Q: What does DFT-HSE06 give for CsKPdTe2 in No. 44?
A: The calculated band gap is 1.1 eV.

Q: What does DFT (LDA) give for the (101) surface of MgZr5Zn4 in P4/mmm (13.0 Å film)?
A: The calculated band gap is 0.0 eV.

Q: What does DFT-HSE06 give for Ag2AuBr6Pd in No. 1?
A: The calculated band gap is 1.1 eV.

Task: estimate the HLE17 result for AgAuO4P2 in No. 6 ((1,1) superlattice).
Answer: calculated band gap 1.2 eV

Q: What does DFT-HSE06 give for BeCsTe3V in No. 11?
A: The calculated band gap is 0.2 eV.

Task: estimate the r2SCAN-L result for Pb3HgS4 in P-43m.
Answer: calculated band gap 0.2 eV

Task: estimate the DFT-r2SCAN result for Ba2UVS6 in Fm-3m.
Answer: calculated band gap 0.0 eV

Q: What does DFT-HSE06 give for RbLiBaCl4 in P21/m?
A: The calculated band gap is 6.4 eV.

Task: estimate the DFT-PBEsol result for Au2AgPd2Sn in P-4m2.
Answer: calculated band gap 0.0 eV

Q: What does DFT-HSE06 give for a random solid solution of Sc0.25Fe0.75F3 in No. 167?
A: The calculated band gap is 5.4 eV.

Q: What does DD-r2SCANH give for MgBeSiO4 in Pnma?
A: The calculated band gap is 8.9 eV.

Task: estimate the BEEF-vdW result for Ge2Hf2Ir in No. 127.
Answer: calculated band gap 0.0 eV